When AgCd2AlSe4 [I-42m] is calculated with OFR2, the unit cell volume is 418.1 Å³ and the number of formula units Z is 2.